Simulation summary

ZnHgS2 [No. 8] by r2SCAN -> volume of the unit cell (24 atoms) 543.5 Å³
KrF3 [No. 14] by rVV10 -> volume of the unit cell (16 atoms) 261.9 Å³, volume per atom 16.37 Å³
RuLiC2O6 [No. 148] by HSE06 -> volume of the unit cell (hexagonal axes) 279.0 Å³, number of atoms in the cell 30
Y2Sc3AlN6 [C2/m] by r2SCAN -> volume of the unit cell 288.2 Å³, number of formula units Z 2, volume per atom 12.01 Å³
Cd2HgMgTe4 [P1] by r2SCAN -> volume of the unit cell 279.5 Å³, number of formula units Z 1
TaNb3O8 [No. 65] by SevenNet-0 (machine-learned potential) -> volume of the unit cell 293.4 Å³, number of formula units Z 2, volume per atom 12.22 Å³
NbTi2Hf [No. 123] by r2SCAN -> volume of the unit cell 76.04 Å³, number of formula units Z 1
TmIn3 [Pm-3m] by PBEsol -> volume of the unit cell (Z = 1) 94.60 Å³
AgSb2Se3Br [No. 11] by r2SCAN+rVV10 -> volume of the unit cell 370.4 Å³, number of atoms in the cell 14
PtP2 [No. 166] by r2SCAN+D4 -> volume of the unit cell (hexagonal axes) 154.6 Å³, number of atoms in the cell 9, volume per atom 17.18 Å³
Nb4Ta2C3N3 [No. 156] by LDA -> volume of the unit cell (Z = 1) 128.2 Å³
TlICl6 [R-3m] by mBEEF -> volume of the unit cell (hexagonal axes, Z = 3) 820.6 Å³
Pt2Si [No. 189] by r2SCAN -> volume of the unit cell (Z = 3) 131.1 Å³
K12BaY13SbS25 [R3] by r2SCAN -> volume of the unit cell (hexagonal axes) 4101 Å³, number of atoms in the cell 156
GaIr2Sc3 [No. 123] by HSE06 -> volume of the unit cell 103.1 Å³, number of formula units Z 1, volume per atom 17.19 Å³
AlAgMg2Ba [No. 107] by HISS+SOC -> volume of the unit cell 274.4 Å³, number of formula units Z 2
In2NAs [No. 156] by PBEsol -> volume of the unit cell (4 atoms) 85.04 Å³
empressite (AgTe) by HSE06+D3 -> volume of the unit cell 774.4 Å³, number of formula units Z 16
Ga2NiSb3 [No. 156] by r2SCAN+rVV10 -> volume of the unit cell 1656 Å³, number of formula units Z 12, volume per atom 23.00 Å³
Cd2SSe [P4/nmm] by LDA -> volume of the unit cell 165.8 Å³, number of formula units Z 2
half-Heusler FeNbSb by PET-OMat-S (machine-learned potential) -> volume of the unit cell 211.9 Å³, number of formula units Z 4
CuIn2SnBi [P3m1] by MACE-MPA-0 (machine-learned potential) -> volume of the unit cell (5 atoms) 133.0 Å³, volume per atom 26.61 Å³
BaPdSc4O12H8 [No. 2] by r2SCAN+rVV10 -> volume of the unit cell 248.6 Å³, number of atoms in the cell 26
AlScAs2 [No. 156] by LDA -> volume of the unit cell 98.85 Å³, number of formula units Z 1, volume per atom 24.71 Å³
BiSe2 [No. 12] by PBE+D3(BJ) -> volume of the unit cell (Z = 8) 640.8 Å³, volume per atom 26.70 Å³
NaScTe [I4/mmm] by PBEsol -> volume of the unit cell 315.4 Å³, number of formula units Z 4, volume per atom 26.28 Å³
IrNi5 [No. 65] by r2SCAN -> volume of the unit cell (Z = 2) 135.4 Å³
HgCd3Te4 [No. 215] by PBEsol -> volume of the unit cell 272.1 Å³, number of atoms in the cell 8
MnSrO3 [No. 140] by PET-OMat-S (machine-learned potential) -> volume of the unit cell (20 atoms) 233.3 Å³, volume per atom 11.66 Å³
Tl2MgSrCl6 [No. 148] by GAM -> volume of the unit cell (hexagonal axes, 30 atoms) 904.4 Å³
SnSiP2 [No. 122] by PBEsol -> volume of the unit cell (16 atoms) 330.7 Å³
Al3Pt2 [No. 139] by r2SCAN -> volume of the unit cell (Z = 2) 147.3 Å³, volume per atom 14.73 Å³